Simulation summary

Calculations on RuS3Cl8 in P-1 with r²SCAN+rVV10 yield a cell volume V (Z = 2) of 584.2 Å³.
Calculations on Si3Fe in Fm-3m with MACE-MPA-0 (machine-learned potential) yield a cell volume V (Z = 4) of 195.9 Å³.